Calculated properties

Crystal & Symmetry & Case & Theory & Remark & Result \\
\hline
SnTl$_{2}$Cl$_{6}$ & Fm$\bar{3}$m & conduction-band electrons & r2SCAN + SOC & - & Seebeck coefficient α for a doping density of 1e+18/cm³ at 900 K -535 μV/K; Seebeck coefficient α for a doping density of 1e+19/cm³ at 900 K -338 μV/K; Seebeck coefficient α for a doping density of 1e+20/cm³ at 900 K -157 μV/K \\
Imm2 Cu2SnTe3(010) on R-3 Ba2BiSbO6(10-14) & - & - & r2SCAN+rVV10 & - & shortest distance across the interface 2.00 Å; interfacial dipole 0.684 eV \\
GaK$_{3}$O$_{3}$ & C2/m & - & DFT-r2SCAN & - & average on-site harmonic force constant for potassium 48 N/m; average on-site harmonic force constant for gallium 359 N/m; average on-site harmonic force constant for oxygen 154 N/m \\
ZrSe2 & R-3m & sheet, 1 layer & rVV10 & - & cleavage energy E$_{cl}$ 0.3 J m⁻² \\
Cd$_{2}$ZnGe$_{3}$As$_{6}$ & C2 & - & PET-MAD-S 1.6 (machine-learned potential) & - & heat of formation -0.1 eV atom⁻¹ \\
Cr$_{4}$Y$_{3}$LaO$_{12}$ & Pm & - & DFT-HSE06 & - & max abs(m) in Cr atomic spheres 2.40 μB \\
ErNaGeO$_{4}$ & Pnma & - & DFT-HSE06 & 4f levels left out & theoretical minimum direct energy gap 5.65 eV \\
Ni3Sn-type InSc$_{3}$ & - & - & DFT-PBEsol & - & resistivity ρ at 300 K 48 uOhm cm \\
Ti2AgN & Cmcm & - & DFT-r2SCAN & - & reflectance at a wavelength of 450 nm 50 %; reflectance at a wavelength of 550 nm 53 %; reflectance at a wavelength of 633 nm 55 %; reflectance at a wavelength of 650 nm 56 % \\
Sr$_{2}$Ge$_{2}$Se$_{5}$ & P2$_{1}$/c & V$_{Se}$ defect, 4e site (0.1, 0.09, 0.94) & DD-RSH-CAM & further charges may be stable & E(2+/1+) - E$_{VBM}$ 0.60 eV; E$_{CBM}$ - E(2+/1+) 1.93 eV; E(1+/0) - E$_{VBM}$ 0.81 eV; E$_{CBM}$ - E(1+/0) 1.72 eV; E(0/2-) - E$_{VBM}$ 2.18 eV; E$_{CBM}$ - E(0/2-) 0.35 eV \\
Cu$_{2}$Te & Cmcm & 2D sheet, 1-layer & r2SCAN+D3(BJ) & doubtful & cleavage energy E$_{cl}$ 0.7 J m⁻² \\
IrPtGe2Si2 & R-3m & - & DFT-r2SCAN & - & a-axis lattice constant 4.114 Å; unit-cell parameter c 20.38 Å; ρ 9.814 g/cm3; average nearest-neighbor distance 2.520 Å; min. Ge–1NN distance 2.523 Å; distance from Ge to its farthest first-shell neighbor 2.548 Å \\